formula  symmetry  functional  remark  result
orthorhombic TaCrB3  Cmcm  DFT (r2SCAN)  -  E_above_hull 13 meV atom⁻¹; cohesive energy Ec 6.61 eV atom⁻¹; D(EF) 0.37 per eV per atom; Sommerfeld parameter γ from the bare DOS at EF 4.40 mJ/(mol K²); density ρ 9.78 g/cm3; energy of formation including the spin-orbit interaction -0.600 eV atom⁻¹
monoclinic La2Cu7Al3  P2/m  DFT (r2SCAN)  -  E_above_hull 0.0 meV atom⁻¹; cohesive energy Ec 4.16 eV atom⁻¹; D(EF) 0.45 per eV per atom; Sommerfeld parameter γ from the bare DOS at EF 12.7 mJ/(mol K²); density ρ 6.73 g/cm3
rhombohedral MgAg12Al6  R-3  DFT (r2SCAN)  -  E_above_hull 25 meV atom⁻¹; cohesive energy Ec 3.09 eV atom⁻¹; D(EF) 0.24 per eV per atom; Sommerfeld parameter γ from the bare DOS at EF 10.8 mJ/(mol K²); density ρ 7.81 g/cm3
orthorhombic LaNi5P3  Cmcm  DFT (r2SCAN)  -  E_above_hull 0.0 meV atom⁻¹; cohesive energy Ec 5.01 eV atom⁻¹; D(EF) 0.64 per eV per atom; Sommerfeld parameter γ from the bare DOS at EF 13.50 mJ/(mol K²); density ρ 7.25 g/cm3
tetragonal CoMn2N2  I4/mmm  DFT (r2SCAN)  -  E_above_hull 77 meV atom⁻¹; cohesive energy Ec 4.54 eV atom⁻¹; D(EF) 0.30 per eV per atom; Sommerfeld parameter γ from the bare DOS at EF 3.55 mJ/(mol K²); density ρ 6.54 g/cm3
tetragonal Hf4TiPd  P4/mmm  DFT (r2SCAN)  -  E_above_hull 63 meV atom⁻¹; cohesive energy Ec 5.90 eV atom⁻¹; D(EF) 1.06 per eV per atom; Sommerfeld parameter γ from the bare DOS at EF 15.00 mJ/(mol K²); density ρ 11.93 g/cm3; energy of formation including the spin-orbit interaction -0.202 eV atom⁻¹
hexagonal V4C2AsS  P-6m2  DFT (r2SCAN)  -  E_above_hull 64 meV atom⁻¹; cohesive energy Ec 5.70 eV atom⁻¹; D(EF) 0.57 per eV per atom; Sommerfeld parameter γ from the bare DOS at EF 10.64 mJ/(mol K²); density ρ 6.05 g/cm3
tetragonal Pd2Zn2In  P4/mbm  DFT (r2SCAN)  -  E_above_hull 95 meV atom⁻¹; cohesive energy Ec 3.14 eV atom⁻¹; D(EF) 0.33 per eV per atom; Sommerfeld parameter γ from the bare DOS at EF 3.90 mJ/(mol K²); density ρ 9.45 g/cm3
tetragonal SmAu2Al2  P4/nmm  DFT (r2SCAN)  4f levels left out  E_above_hull 0.0 meV atom⁻¹; D(EF) 0.43 per eV per atom; Sommerfeld parameter γ from the bare DOS at EF 5.05 mJ/(mol K²); density ρ 10.02 g/cm3; energy of formation including the spin-orbit interaction -0.818 eV atom⁻¹
cubic La3Cu4Al4  I-43m  DFT (r2SCAN)  -  E_above_hull 56 meV atom⁻¹; cohesive energy Ec 4.15 eV atom⁻¹; D(EF) 0.58 per eV per atom; Sommerfeld parameter γ from the bare DOS at EF 15.0 mJ/(mol K²); density ρ 5.68 g/cm3
CoNi2  Cmcm  DFT (r2SCAN)  -  E_above_hull 14 meV atom⁻¹; cohesive energy Ec 4.68 eV atom⁻¹; D(EF) 0.88 per eV per atom; Sommerfeld parameter γ from the bare DOS at EF 6.21 mJ/(mol K²); density ρ 9.21 g/cm3
A15 Mo3Sn  -  DFT (r2SCAN)  -  E_above_hull 55 meV atom⁻¹; cohesive energy Ec 4.98 eV atom⁻¹; D(EF) 0.55 per eV per atom; Sommerfeld parameter γ from the bare DOS at EF 5.24 mJ/(mol K²); density ρ 10.22 g/cm3; energy of formation including the spin-orbit interaction 0.056 eV atom⁻¹
orthorhombic La3Cu4  Cmcm  DFT (r2SCAN)  -  E_above_hull 38 meV atom⁻¹; cohesive energy Ec 4.05 eV atom⁻¹; D(EF) 0.82 per eV per atom; Sommerfeld parameter γ from the bare DOS at EF 13.51 mJ/(mol K²); density ρ 7.25 g/cm3
monoclinic Zr4Ta2Al3C3  C2/c  DFT (r2SCAN)  -  E_above_hull 29 meV atom⁻¹; cohesive energy Ec 6.76 eV atom⁻¹; D(EF) 0.30 per eV per atom; Sommerfeld parameter γ from the bare DOS at EF 8.5 mJ/(mol K²); density ρ 7.24 g/cm3; energy of formation including the spin-orbit interaction -0.734 eV atom⁻¹
rhombohedral Sc4PtAgAu2  R-3m  DFT (r2SCAN)  -  E_above_hull 5 meV atom⁻¹; cohesive energy Ec 4.78 eV atom⁻¹; D(EF) 0.62 per eV per atom; Sommerfeld parameter γ from the bare DOS at EF 11.60 mJ/(mol K²); density ρ 9.54 g/cm3; energy of formation including the spin-orbit interaction -0.855 eV atom⁻¹
orthorhombic La4MgFe  Immm  DFT (r2SCAN)  -  E_above_hull 109 meV atom⁻¹; cohesive energy Ec 3.63 eV atom⁻¹; D(EF) 1.03 per eV per atom; Sommerfeld parameter γ from the bare DOS at EF 14.64 mJ/(mol K²); density ρ 5.60 g/cm3